Simulation summary

Compound	Space group	Functional	Result
HgMo3	Pm-3n	MS-B86bl	cell volume V 130.7 Å³; number of atoms in the cell 8
β-molybdenum monoboride	Cmcm	GGA-PBE	cell volume V (8 atoms) 83.20 Å³; volume per atom 10.40 Å³
Hf2O8VW	Cmmm	PET-OMat-S (machine-learned potential)	unit cell volume 291.1 Å³; number of atoms in the cell 24
Ag2RuSc3	P4/mmm	GGA-PBEsol	unit cell volume 108.8 Å³; number of formula units Z 1
CaF2	Fm-3m	SevenNet-l3i5 (machine-learned potential)	conventional cell volume 167.4 Å³; number of formula units Z 4
AgBiS2 (silver bismuth sulfide)	R-3m	revPBE+D3	unit cell volume (hexagonal axes) 267.3 Å³; number of formula units Z 3
CuF3Tl	Pm-3m	r²SCAN	volume of the conventional unit cell 68.35 Å³; number of atoms in the cell 5
B2Be3Mn2	Cmmm	r²SCAN	cell volume (Z = 2) 116.2 Å³; volume per atom 8.300 Å³
CoNb7	Im-3m	HISS	unit cell volume (16 atoms) 274.9 Å³
LuHfF7	P21	r²SCAN	cell volume V 267.5 Å³; number of atoms in the cell 18
zinc-blende gallium arsenide	F-43m	GGA-PBE	volume of the conventional unit cell (Z = 4) 190.1 Å³
FeCoPt	P-6m2	r²SCAN	conventional cell volume 38.65 Å³; number of atoms in the cell 3